crystal	symmetry	case	theory	Seebeck coefficient (1e+18 cm⁻³ doping, 900 K) [μV/K]	Seebeck coefficient (1e+19 cm⁻³ doping, 900 K) [μV/K]	Seebeck coefficient (1e+20 cm⁻³ doping, 900 K) [μV/K]	Seebeck coefficient (1e+21 cm⁻³ doping, 900 K) [μV/K]
Zn4OS3	#215	p-type conduction	r²SCAN + SOC	788	590	393	208